CaCoP2O7 (P2_1/c, no. 14) was studied in HSE06 hybrid DFT, where its calculated band gap equals 5.02 eV.
intermetallic Ba2AgAu6Bi (C2/m, no. 12) was studied in r2SCAN meta-GGA, where its mean Bader basin volume (Ba) equals 28.0 Å³, its mean Bader basin volume (Ag) equals 21.8 Å³, its mean Bader basin volume (Au) equals 26.3 Å³ and its mean Bader basin volume (Bi) equals 31.2 Å³.
Within r2SCAN + SOC, holes in intermetallic IrGa3 (P4_2/mnm, no. 136) (remark: The undoped crystal's own electrons and holes change the coefficient by 10 μV/K or more up to 10²⁰ per cm³ at 300 K, up to 10²⁰ at 600 K and up to 10²¹ at 900 K, and the second set's often at heavier doping and lower temperature too. Those values, of which some even have their sign reversed, hang on the gap, and on giving electrons and holes the same relaxation time. HSE06 gives these bands no gap) is found to have a highest power factor over relaxation time (300 K) of 22 ×10¹⁰ W/(m K² s), a highest power factor over relaxation time (600 K) of 37 ×10¹⁰ W/(m K² s) and a highest power factor over relaxation time (900 K) of 33 ×10¹⁰ W/(m K² s).
BSeF (Pm, no. 6) was studied in r2SCAN+rVV10, where its electron mass within layers equals 0.32 m_e, its electron density of states mass equals 1.5 m_e, its effective density of conduction states at 300 K equals 4.4e+19 per cm³, its distance to the next conduction band equals 0.40 eV, its hole mass equals 0.40 m_e and its hole mass within layers equals 0.27 m_e.
tetragonal YSi2(001) grown on SrHfO3(010) was studied in r2SCAN+rVV10 (remark: this method failed a lab check: work of separation), where its work of separation equals 1.28 J/m².
Within r2SCAN meta-GGA, the bismuth copper iridium oxide Bi2CuIrO8 (Cmmm, no. 65) is found to have a formation energy of -0.85 eV/atom.
Within r2SCAN + SOC, holes in strontium molybdenum nitride Sr5Mo2N7 (P-1, no. 2) (remark: The undoped crystal's own electrons and holes change the coefficient by 10 μV/K or more up to 10¹⁸ per cm³ at 900 K, and the second set's often at heavier doping and lower temperature too. Those values hang on the gap, and on giving electrons and holes the same relaxation time. r2SCAN usually makes a gap too narrow. HSE06 gives these bands a gap of 2.09 eV; The holes are so heavy that they may hop rather than move in bands, which the calculation assumes) is found to have a highest power factor over relaxation time (300 K) of 2.7 ×10¹⁰ W/(m K² s), a highest power factor over relaxation time (600 K) of 1.9 ×10¹⁰ W/(m K² s) and a highest power factor over relaxation time (900 K) of 1.3 ×10¹⁰ W/(m K² s).
Within r2SCAN meta-GGA, intermetallic Ta3RuRh2 (P4/mmm, no. 123) is found to have an absorption of a small sphere in water (400 to 700 nm) of 9.9 μm²/μm³ and an absorption of a small sphere in water (700 to 1350 nm) of 5.9 μm²/μm³.
Within r2SCAN-L, V_Ti^{0} (site 3 of 3) in intermetallic ZrTi3Fe4 (P4/mmm, no. 123) (32 atoms per supercell, pure elements as reference) (remark: doubtful: it includes the strain energy of another functional's geometry) is found to have a formation energy of 4.13 eV.
amorphous As0.39Se0.55S0.06 was studied in r2SCAN+rVV10 (remark: a learned potential made the glass; its conductivities tend to be high), where its Cahill-Pohl minimum thermal conductivity at 300 K equals 0.26 W/(m K), its Cahill-Pohl minimum thermal conductivity at high temperature equals 0.27 W/(m K), its longitudinal speed of sound equals 2.21 km/s and its transverse speed of sound equals 1.16 km/s.
Pb2SeS (R-3m, no. 166) was studied in derived from AMSET without the carriers' screening of phonons (r2SCAN's bands fitted to HSE06's, with spin-orbit coupling), and from the phonons' Boltzmann equation (r2SCAN+rVV10), where its peak figure of merit with holes at 900 K for the lattice scaled from 300 K equals 0.873.
Within HSE06 hybrid DFT, the cesium chloride CsCl3 (R-3m, no. 166) is found to have an elastic constant C33 of 30.09 GPa, an elastic constant C44 of 2.80 GPa, a Poisson's ratio (Hill average) of 0.304, a longitudinal speed of sound in a polycrystal of 2.279 km/s, a transverse speed of sound in a polycrystal of 1.209 km/s and an elastic Debye temperature of 124.0 K.
the potassium lanthanum plutonium oxide K2LaPuO4 (P2/m, no. 10) was studied in r2SCAN+U, where its mean Bader basin volume (K) equals 19.7 Å³, its mean Bader basin volume (La) equals 19.2 Å³, its mean Bader basin volume (Pu) equals 19.2 Å³ and its mean Bader basin volume (O) equals 16.6 Å³.
Experimentally, Ni on C (diamond) has a Schottky barrier for electrons of 4.3 eV (film, (111) face, P-doped, oxygen-terminated surface, approximate, same for other metals) and a Schottky barrier for holes of 0.58 eV ((001) face, hydrogen-terminated surface, I-V). Ni on diamond(110) was studied in r2SCAN with HSE06 band edges (remark: this method failed its lab check), where its electron barrier equals 4.16 eV and its hole barrier equals 1.14 eV.
The (0001) surface of GaSiSe (R-3m) was studied in r2SCAN+D4, where its surface ionization energy equals 5.71 eV.
Within DFT-LDA, the strontium bismuth oxide SrBi2O6 (P-31m, no. 162) is found to have a formation energy of -1.64 eV/atom.